| Formula | Symmetry | System | Method | Result |
|---|---|---|---|---|
| IrAlF₆ | R-3 | at 300 kelvin | r2SCAN | phonon thermal conductivity 19 W/(m K); κ_lat without phonon-isotope scattering 19 W/(m K); lattice thermal conductivity at a grain size of 100 nm 11 W/(m K); thermal diffusivity of the lattice 6.6 mm²/s; isochoric heat capacity per unit volume 2.83 MJ/(m³ K); anharmonic linewidth/frequency (heat-capacity-weighted, %) 1.4 |
| Pt₂PdZnO₆ | Cmmm | at 600 kelvin | r2SCAN | phonon thermal conductivity 8.9 W/(m K); κ_lat without phonon-isotope scattering 9.0 W/(m K); lattice thermal conductivity at a grain size of 100 nm 5.8 W/(m K); thermal diffusivity of the lattice 2.6 mm²/s; isochoric heat capacity per unit volume 3.40 MJ/(m³ K); anharmonic linewidth/frequency (heat-capacity-weighted, %) 2.7 |
| FePbP₂O₇ | P2₁/c | at 600 kelvin | r2SCAN+U | phonon thermal conductivity 0.93 W/(m K); κ_lat without phonon-isotope scattering 0.93 W/(m K); lattice thermal conductivity at a grain size of 100 nm 0.89 W/(m K); thermal diffusivity of the lattice 0.34 mm²/s; isochoric heat capacity per unit volume 2.75 MJ/(m³ K); anharmonic linewidth/frequency (heat-capacity-weighted, %) 6.9 |
| CaNi₃C₄O₁₂ | R32 | at 600 kelvin | r2SCAN+U | phonon thermal conductivity 1.8 W/(m K); κ_lat without phonon-isotope scattering 1.8 W/(m K); lattice thermal conductivity at a grain size of 100 nm 1.7 W/(m K); thermal diffusivity of the lattice 0.51 mm²/s; isochoric heat capacity per unit volume 3.42 MJ/(m³ K) |